tetragonal LiZr₇Zn₈ (space group P4/mmm); DFT (r2SCAN); conventional cell volume: 287.5 Å³; number of atoms in the cell: 16
Hf4ZrS9Te (space group P3m1); r2SCAN+D3(BJ); conventional cell volume: 347.8 Å³; number of formula units Z: 1
trigonal Ta₃WC₂ (space group P3m1); DFT (r2SCAN); conventional cell volume (6 atoms): 80.65 Å³; volume per atom: 13.44 Å³
Ga4AlPAs4 (space group R3m); hybrid DFT (HSE06); conventional cell volume (hexagonal axes): 672.7 Å³; number of atoms in the cell: 30